We ran DFT (r2SCAN) on amorphous Zr72Ni22Mo6 (remark: a learned potential made the glass) and found that its N(EF) is 1 per eV per atom and its γ_band is 2.9 ×10⁻⁴ k_B/K per atom.

When amorphous Ti3Zr2 alloy is calculated with DFT (r2SCAN) (remark: a learned potential made the glass; some cells are partly ordered), the N(EF) is 1.2 per eV per atom and the γ_band is 3.5 ×10⁻⁴ k_B/K per atom.

When amorphous NiMgSi alloy (atomic ratio Ni:Mg:Si = 69:12:19) is calculated with DFT (r2SCAN) (remark: a learned potential made the glass), the N(EF) is 0.66 per eV per atom and the γ_band is 1.8 ×10⁻⁴ k_B/K per atom.

When amorphous WZrB alloy (atomic ratio W:Zr:B = 60:24:16) is calculated with DFT (r2SCAN) (remark: a learned potential made the glass), the N(EF) is 0.64 per eV per atom and the γ_band is 1.8 ×10⁻⁴ k_B/K per atom.

When amorphous Ni52B40P8 is calculated with DFT (r2SCAN) (remark: a learned potential made the glass), the N(EF) is 0.37 per eV per atom and the γ_band is 1.05 ×10⁻⁴ k_B/K per atom.

We ran DFT (r2SCAN) on amorphous CuYAlSi alloy (atomic ratio Cu:Y:Al:Si = 56:21:8:15) (remark: a learned potential made the glass) and found that its N(EF) is 0.40 per eV per atom and its γ_band is 1.13 ×10⁻⁴ k_B/K per atom.

We ran DFT (r2SCAN) on hexagonal Sm5Ge3C in P6_3/mcm, no. 193 and found that its N(EF) is 0.86 per eV per atom, its bare Sommerfeld coefficient is 18.18 mJ/(mol K²) and its volumetric mass density is 7.47 g/cm3.

When amorphous Zr60Ta34Si6 is calculated with DFT (r2SCAN) (remark: a learned potential made the glass), the N(EF) is 1 per eV per atom and the γ_band is 2.9 ×10⁻⁴ k_B/K per atom.

We ran DFT (r2SCAN) on amorphous WMo alloy (atomic ratio W:Mo = 63:37) (remark: a learned potential made the glass; some cells are partly ordered) and found that its N(EF) is 0.74 per eV per atom and its γ_band is 2.0 ×10⁻⁴ k_B/K per atom.

We ran DFT (r2SCAN) on a-WSiN (atomic ratio W:Si:N = 24:36:40) (remark: a learned potential made the glass; the alloy has partly unmixed) and found that its N(EF) is 0.18 per eV per atom and its γ_band is 0.51 ×10⁻⁴ k_B/K per atom.

We ran r²SCAN+U on monoclinic Pu2Cl3F in C2/m, no. 12 and found that its N(EF) is 0.73 per eV per atom, its bare Sommerfeld coefficient is 10.26 mJ/(mol K²), its volumetric mass density is 6.57 g/cm3 and its density of states at the Fermi level with spin-orbit coupling is 0.84 per eV per atom.

We ran DFT (r2SCAN) on amorphous Zr68P19Si8Pt5 (remark: a learned potential made the glass) and found that its N(EF) is 0.75 per eV per atom and its γ_band is 2.2 ×10⁻⁴ k_B/K per atom.

We ran DFT (r2SCAN) on amorphous WHfNi alloy (atomic ratio W:Hf:Ni = 51:39:10) (remark: a learned potential made the glass; some cells are partly ordered) and found that its N(EF) is 0.79 per eV per atom and its γ_band is 2.3 ×10⁻⁴ k_B/K per atom.

We ran r²SCAN+U on triclinic CoAm2O4 in P-1, no. 2 and found that its N(EF) is 0.40 per eV per atom, its bare Sommerfeld coefficient is 6.51 mJ/(mol K²), its volumetric mass density is 11.02 g/cm3, its formation energy with SOC is -2.619 eV/atom and its density of states at the Fermi level with spin-orbit coupling is 0.63 per eV per atom.

We ran r²SCAN+U on monoclinic YbV2O6 in C2/m, no. 12 and found that its N(EF) is 0.42 per eV per atom, its bare Sommerfeld coefficient is 8.91 mJ/(mol K²) and its volumetric mass density is 5.77 g/cm3.

We ran r²SCAN+rVV10 on Tm6CoBi2 in P-62m and found that its N(EF) is 0.47 per eV per atom, its bare Sommerfeld coefficient is 9.90 mJ/(mol K²), its volumetric mass density is 10.6 g/cm3, its net magnetisation without the 4f contribution is 3.14 μB per formula unit and its formation energy with SOC is -0.540 eV/atom.